{"compound": "O28 S8 Si1 Sr2", "space_group": "No. 14", "method": "r2SCAN meta-GGA", "m*h,a [m_0]": 4.3}
{"compound": "Cu1 In2 P1 Se2", "space_group": "No. 119", "method": "r2SCAN+rVV10", "hole effective mass in the ab plane [m_0]": 0.79, "effective mass of holes in the c direction [m_0]": 1.0}
{"compound": "Ba8 Ca3 O24 Sr1 W4", "space_group": "No. 2", "method": "r2SCAN meta-GGA", "effective hole mass along a direction 4° from the a axis [m_0]": 3.9, "hole mass 2° off the (010) normal [m_0]": 8.6, "effective mass of holes at 9° to the ab-plane normal [m_0]": 11}
{"compound": "CsKCuCl4", "space_group": "P21/m", "method": "r2SCAN+rVV10", "b-axis hole effective mass [m_0]": 0.96, "hole eff. mass (13° from bc-plane normal) [m_0]": 17, "m* of holes at 13° from the c-axis [m_0]": 34}
{"compound": "Na2 P2 S6", "space_group": "No. 11", "method": "r2SCAN meta-GGA", "hole eff. mass (5° from bc-plane normal) [m_0]": 2.1, "b-axis hole effective mass [m_0]": 3.2, "m* of holes at 5° from the c-axis [m_0]": 3.8}
{"compound": "NaMg(SO4)F·2H2O", "space_group": "P21/m", "method": "r2SCAN meta-GGA", "b-axis hole effective mass [m_0]": 5.4, "effective mass of holes at 14° to the ab-plane normal [m_0]": 12}
{"compound": "F6 Mo1 Zn1", "space_group": "No. 12", "method": "r2SCAN+U", "effective mass of holes at 25° to the ab-plane normal [m_0]": 3.4, "b-axis hole effective mass [m_0]": 5.9, "effective mass of holes at an angle of 5° to [10−1] [m_0]": 6.2}
{"compound": "Cr2UTcO8", "space_group": "Cmmm", "method": "r2SCAN+U", "effective mass of holes in the c direction [m_0]": 0.40, "b-axis hole effective mass [m_0]": 0.41}
{"compound": "Cs1 Mn1 O18 P6", "space_group": "No. 2", "method": "r2SCAN+U", "b-axis hole effective mass [m_0]": 16}
{"compound": "AgPd2AuF8", "space_group": "P-1", "method": "r2SCAN+rVV10", "mh* normal to the bc plane [m_0]": 2.9, "effective mass of holes at 5° to the ab-plane normal [m_0]": 4.4, "hole effective mass mh* at 4° from [010] [m_0]": 13}
{"compound": "Cr1 O3", "space_group": "No. 40", "method": "r2SCAN+rVV10", "effective mass of holes in the c direction [m_0]": 1.3, "b-axis hole effective mass [m_0]": 2.6}
{"compound": "LiMgBrCl2", "space_group": "P21/m", "method": "r2SCAN+rVV10", "m*h,a [m_0]": 1.6, "b-axis hole effective mass [m_0]": 2.5, "hole effective mass mh* normal to the (001) plane [m_0]": 15}
{"compound": "GaSnF5", "space_group": "C2/c", "method": "r2SCAN meta-GGA", "m* of holes at 2° from the c-axis [m_0]": 1.7, "b-axis hole effective mass [m_0]": 27}
{"compound": "BaCaTi2N4", "space_group": "P4mm", "method": "r2SCAN meta-GGA", "hole effective mass in the ab plane [m_0]": 0.73, "effective mass of holes in the c direction [m_0]": 6.1}
{"compound": "Dy3 Na3 Pa1 S8", "space_group": "No. 166", "method": "r2SCAN meta-GGA", "hole effective mass in the ab plane [m_0]": 38}
{"compound": "Al1 Fe1 Gd3 S7", "space_group": "No. 173", "method": "r2SCAN meta-GGA", "hole effective mass in the ab plane [m_0]": 14, "effective mass of holes in the c direction [m_0]": 1.7}
{"compound": "La2 Mg1 O6 Zr1", "space_group": "No. 148", "method": "r2SCAN meta-GGA", "hole effective mass in the ab plane [m_0]": 3.4, "effective mass of holes in the c direction [m_0]": 1.0}
{"compound": "C8H5F2N3S", "space_group": "No. 14", "method": "r2SCAN+rVV10", "b-axis hole effective mass [m_0]": 5.9, "effective mass of holes at 2° to the ab-plane normal [m_0]": 39}
{"compound": "Ag1 Br8 Ga2 In1", "space_group": "No. 147", "method": "r2SCAN+rVV10", "hole effective mass in the ab plane [m_0]": 3.7, "effective mass of holes in the c direction [m_0]": 3.1}
{"compound": "Ga1 Te1", "space_group": "No. 12", "method": "r2SCAN+rVV10", "hole eff. mass (10° from bc-plane normal) [m_0]": 0.18, "m* of holes at 10° from the c-axis [m_0]": 0.88, "b-axis hole effective mass [m_0]": 1.7, "experimental value": "Ga1 Te1 (monoclinic, C2/m): hole mass 1.34 m_e"}
{"compound": "RbC4O2N2H3S", "space_group": "C2/m", "method": "r2SCAN meta-GGA", "effective mass of holes at an angle of 5° to [10−1] [m_0]": 1.4, "effective mass of holes at an angle of 6° to [101] [m_0]": 1.8}
{"compound": "Na2 O4 Rb2 Si1", "space_group": "No. 61", "method": "r2SCAN meta-GGA", "m*h,a [m_0]": 24, "effective mass of holes in the c direction [m_0]": 25, "b-axis hole effective mass [m_0]": 26}
{"compound": "Ca1 F6 Li1 Mo1", "space_group": "No. 102", "method": "r2SCAN+U", "hole effective mass in the ab plane [m_0]": 27}
{"compound": "Ag1 Bi1 S3 Sr1", "space_group": "No. 11", "method": "r2SCAN+rVV10", "b-axis hole effective mass [m_0]": 0.50, "effective hole mass along a direction 2° from the a axis [m_0]": 8.1}